First-principles data

Crystal  Symmetry  Case  Theory  Remark  Result
Li4Ba3Sn8  C2/m  electrons  r2SCAN + SOC  The undoped crystal's own electrons and holes change the coefficient by 10 μV/K or more up to 10²⁰ per cm³ at 300 K, up to 10²¹ at 600 K and up to 10²¹ at 900 K, and the second set's often at heavier doping and lower temperature too. Those values hang on the overlap, and on giving electrons and holes the same relaxation time. r2SCAN can close a real gap. HSE06 gives these bands no gap  600 K Seebeck coefficient when doped to 1e+18 carriers per cubic centimeter -45 μV/K; 600 K Seebeck coefficient when doped to 1e+19 carriers per cubic centimeter -45 μV/K; 600 K Seebeck coefficient when doped to 1e+20 carriers per cubic centimeter -46 μV/K; 600 K Seebeck coefficient when doped to 1e+21 carriers per cubic centimeter -25 μV/K
LaSn2Bi3  Pmc21  -  r2SCAN+rVV10  -  N(EF) including spin-orbit coupling 0.33 per eV per atom